Computed values

LaYZn2As2O2 (P4mm)
functional: DFT-r2SCAN
G: 33.5 GPa
elastic modulus: 88.0 GPa
Poisson ratio: 0.31
crystal density: 6.19 g/cc
bulk modulus (K): 76.4 GPa
universal anisotropy index (5G_V/G_R + K_V/K_R − 6): 2.0

InGaSnF6 (P3m1)
functional: r2SCAN+rVV10 and r2SCAN
frequency of the most intense IR-active phonon: 484 cm⁻¹
maximum IR mode intensity: 626 km/mol
combined IR intensity of all vibrational modes: 2766 km/mol
highest polar LO phonon frequency: 561 cm⁻¹

Tl2SrSe2 (R-3m)
functional: DFT-HSE06
computed lowest direct bandgap: 1.84 eV
computed SOC-corrected band gap: 1.60 eV
computed direct gap E_g,dir with spin-orbit coupling included: 1.60 eV

Nb2PdGa3 (P63/mmc)
functional: DFT-r2SCAN
mean imaginary part of the interband dielectric function from 800 to 2500 nm: 41

alpha-GaN, C at the Ga position (C_{Ga})
functional: r2SCAN with HSE06 band edges
remark: further charges may be stable
(1+/0) CTL above the VBM: 3.17 eV
(1+/0) CTL below the CBM: 0.03 eV
lab value: GaN (P63mc): defect level below the conduction band = 0.4 eV (for C, donor, tentatively C on Ga site)

HfTiMoO6 (P42nm)
functional: r2SCAN+U
Weiss constant θ: -6.6 K

Pd7AuTe2 (I4/mmm)
functional: DFT-r2SCAN
hyperbolic bandwidth: 0.00 eV
mean imaginary part of the interband dielectric function from 800 to 2500 nm: 36

Pb3Cd2S5 (I4/mmm)
functional: DFT-r2SCAN
volume: 24 Å³ per atom

CsSrCO3F (P-6m2), -2% biaxial strain in the (11-20) plane
functional: DFT-HSE06
effective mass of electrons: 0.52 m₀

AgAl (P213)
functional: DFT-HSE06
wavenumber of the lowest-lying optical phonon at the Brillouin zone centre (negative if imaginary): 57.64 cm⁻¹

Y2Zn2Ga (C2/m)
functional: DFT-r2SCAN
ρλ figure of merit along the worst transport axis: 30.0 ×10⁻¹⁶ Ω m²

Sr3Sn2VO9 (C2/m)
functional: r2SCAN+U
largest on-site spin moment (sphere-integrated): 0.78 μB

PbMg2H6 (P4/mmm)
functional: DFT-r2SCAN
volume: 13 Å³ per atom

Sc4SnO8 (C2/m)
functional: DFT-PBEsol
static dielectric constant: 16

Tl2PbTcBr8 (P2/m)
functional: r2SCAN+rVV10
⟨q_Bader⟩(Tl): 0.70 e
⟨q_Bader⟩(Pb): 1.22 e
⟨q_Bader⟩(Tc): 1.41 e
⟨q_Bader⟩(Br): -0.50 e

BaLaCu2O5 (P4/mmm)
functional: DFT-r2SCAN
enthalpy of formation: -2.1 eV per atom

Ag2NiF6 (P42/mnm)
functional: DFT-r2SCAN
Weiss constant θ: -220 K

V5Pt (C2/m)
functional: DFT-r2SCAN
⟨q_Bader⟩(V): 0.36 e
⟨q_Bader⟩(Pt): -1.82 e

Nd2MoO4(SeO3)2 (P-1)
functional: DFT-r2SCAN
remark: 4f levels left out
bandgap pressure coefficient α_P: -23.4 meV/GPa
computed band-gap deformation potential dE_g/d ln V: 1.65 eV
computed dE_g^dir/d ln V: 1.41 eV
bulk modulus (K): 70.5 GPa

CaAl (I4/mmm)
functional: DFT-r2SCAN
average volume of calcium atoms by Bader partitioning: 15.8 Å³
average volume of aluminum atoms by Bader partitioning: 35.8 Å³

VRh3(110) (Pm-3m)/magnesium scandium sulfide (110) (Fd-3m)
functional: r2SCAN+rVV10
minimum atom–atom distance between film and substrate: 2.24 Å
interface dipole potential: 0.12 eV

BeZn2CdTe4 (Pm)
functional: DFT-r2SCAN
enthalpy of formation: -0.5 eV per atom

Pd5Ag3 (Cmmm), -0.8% uniaxial strain along [010]
functional: DFT-PBEsol
volume: 15 Å³ per atom

B2 TiNi
functional: DFT-r2SCAN
3d orbital population per Ti atom (occupied states): 2.9
occupied Ti 3d band center relative to the Fermi level: -2.34 eV
3d orbital population per Ni atom (occupied states): 8.8
occupied Ni 3d band center relative to the Fermi level: -2.57 eV

KTi(SO4)2·H2O (P21/m)
functional: r2SCAN+U
local magnetic moment on Ti: 0.73 μB

Ga5NP3As(11-20) (R3m), 3.8 Å film
functional: DFT-r2SCAN
E_vac − E_CBM: 3.5 eV

La4Ir6O19 (I23)
functional: DFT-r2SCAN
energy lowering from the most stable collinear to a non-collinear spin structure: 0.0 meV per magnetic atom
noncollinear stabilization energy with the crystal structure held fixed: 0.9 meV per magnetic atom
stabilisation energy of non-coplanar magnetic order with respect to the lowest-energy planar or collinear order: 0.0 meV per magnetic atom
energy gain of the lowest magnetic state found (collinear or noncollinear) over the trial's own order: 0.0 meV per magnetic atom
net magnetic moment per magnetic atom with unconstrained spin directions: 0.33 μB
net magnetization μ₀M with unconstrained spin directions: 0.06 T

In2Ga2BAs5 (I-4m2)
functional: DFT-HSE06
volume: 23 Å³ per atom

SnGeSe2 (Pmc21)
functional: DFT-HSE06
computed band gap: 1.1 eV

Sm3NiSi2 (Pnma)
functional: DFT-r2SCAN
remark: 4f moments left out; the magnetic order is undecided
magnetic moment per atom: 0.2 μB/atom

SrMg3Au3 (P63/m)
functional: DFT-r2SCAN
imaginary dielectric function ε_2 (interband only) at 3 eV: 5.5
imaginary dielectric function ε_2 (interband only) at 5 eV: 2.9

RbOH (Cmc21)
functional: DFT-r2SCAN
remark: signs depend on the cell's orientation
SHG tensor component d33: -0.94 pm/V
SHG tensor component d32: -0.68 pm/V
SHG tensor component d31: -0.13 pm/V